Q: What does DFT (r2SCAN) give for Sc4MoAl3 (I4/mmm, tetragonal)?
A: The unit cell volume (Z = 2) is 305.3 Å³.

Q: What does hybrid DFT (HSE06) give for BaCaBeSb2 (Cmc2_1, orthorhombic)?
A: The unit cell volume is 599.0 Å³, the number of atoms in the cell is 20 and the volume per atom is 29.95 Å³.

Q: What does GFN1-xTB (tight binding) give for Ge2SiC (Cm)?
A: The unit cell volume (16 atoms) is 276.5 Å³ and the volume per atom is 17.28 Å³.

Task: estimate the PW91 result for Sc2S2Se (I-4m2).
Answer: unit cell volume 243.6 Å³ and number of formula units Z 2

Q: What does PET-MAD-S 1.6 (machine-learned potential) give for GaSr2VO6 (P4/mmm, tetragonal)?
A: The unit cell volume (10 atoms) is 114.9 Å³.

Q: What does r2SCAN+rVV10 give for CaTi2SnO6 (Pmn2_1, orthorhombic)?
A: The unit cell volume is 233.8 Å³ and the number of formula units Z is 2.

Q: What does DFT (r2SCAN) give for PbSb2O6-type manganese antimonate?
A: The unit cell volume is 109.3 Å³ and the number of formula units Z is 1.

Task: estimate the SevenNet-0 (machine-learned potential) result for KLaSn2O6 (P4/mmm).
Answer: unit cell volume (Z = 1) 138.5 Å³ and volume per atom 13.85 Å³

Task: estimate the PET-MAD-S 1.6 (machine-learned potential) result for Sc2TaSbN4 (P-6m2).
Answer: unit cell volume (Z = 1) 94.64 Å³

Q: What does DFT (r2SCAN) give for Zr3Ti2N5 (I4/mmm, tetragonal)?
A: The unit cell volume is 223.5 Å³ and the number of formula units Z is 2.

Q: What does DFT (r2SCAN) give for Ti3Cu2Al3 (P3m1)?
A: The unit cell volume (Z = 1) is 125.7 Å³.

Task: estimate the DFT (r2SCAN) result for Mo2RuNi (Pmmm, orthorhombic).
Answer: unit cell volume 55.18 Å³, number of atoms in the cell 4 and volume per atom 13.79 Å³

Task: estimate the hybrid DFT (HSE06) result for SrPdCl6 (R-3m, rhombohedral) (remark: doubtful: it relaxed to a cell whose proportions differ from the given one's by over 8%).
Answer: unit cell volume (hexagonal axes, 24 atoms) 765.3 Å³

Q: What does DFT (r2SCAN) give for KYHf3CN4 (R3m, rhombohedral)?
A: The unit cell volume (hexagonal axes) is 413.4 Å³, the number of atoms in the cell is 30 and the volume per atom is 13.78 Å³.

Task: estimate the DFT (r2SCAN) result for Ti6CuGa (P4/mmm, tetragonal).
Answer: unit cell volume (Z = 1) 127.1 Å³

Q: What does DFT (r2SCAN) give for Hf7C5Cl4 (P3m1)?
A: The unit cell volume is 258.6 Å³ and the number of atoms in the cell is 16.

Task: estimate the rev-vdW-DF2 result for NbMoWSSe5 (Cm).
Answer: unit cell volume (18 atoms) 367.4 Å³ and volume per atom 20.41 Å³

Task: estimate the r2SCAN+rVV10 result for spinel MgSc2Te4.
Answer: unit cell volume (56 atoms) 1752 Å³

Q: What does DFT (PBEsol) give for AgCu4In3 (P3m1, trigonal)?
A: The unit cell volume (8 atoms) is 134.1 Å³.

Task: estimate the AM05 result for SrCuHfO4 (I4mm, tetragonal).
Answer: unit cell volume (Z = 2) 171.8 Å³

Task: estimate the SevenNet-0 (machine-learned potential) result for Sc3CoBC3 (Cm).
Answer: unit cell volume (16 atoms) 185.4 Å³

Task: estimate the DFT (r2SCAN) result for LaRhGa3 (I4mm, tetragonal).
Answer: unit cell volume (10 atoms) 197.6 Å³ and volume per atom 19.76 Å³

Task: estimate the OFR2 result for Na3AgCl3Br (Pm-3m, cubic).
Answer: unit cell volume (Z = 1) 174.0 Å³

Q: What does DFT (PBE) give for calcium bromide iodide (P2_1/c, monoclinic)?
A: The unit cell volume is 521.4 Å³ and the number of atoms in the cell is 12.

Q: What does hybrid DFT (HSE06) give for La2O3 (R-3c)?
A: The unit cell volume (hexagonal axes) is 526.5 Å³ and the number of atoms in the cell is 30.

Q: What does DFT (PBEsol) give for La2Pd2AlInGa4 (Pmm2, orthorhombic)?
A: The unit cell volume (10 atoms) is 203.1 Å³.

Q: What does MACE-MPA-0 (machine-learned potential) give for HfZnGa2 (P4/mmm)?
A: The unit cell volume (Z = 1) is 66.21 Å³.

Task: estimate the DFT (r2SCAN) result for Na3GaP2 (Ibam, orthorhombic).
Answer: unit cell volume 541.4 Å³ and number of atoms in the cell 24

Q: What does DFT (r2SCAN) give for Ti2PdC (P6_3/mmc, hexagonal)?
A: The unit cell volume is 104.6 Å³ and the number of atoms in the cell is 8.

Q: What does DFT (r2SCAN) give for Nb4V3Mn11 (P-3m1, trigonal)?
A: The unit cell volume (Z = 1) is 252.5 Å³.

Q: What does DFT (LDA) give for ordered AlAs0.875Sb0.125 (P-4m2, tetragonal)?
A: The unit cell volume is 371.5 Å³ and the number of atoms in the cell is 16.

Q: What does MS-B86bl give for TaNbCo3Al3 (P4mm)?
A: The unit cell volume (Z = 1) is 110.8 Å³.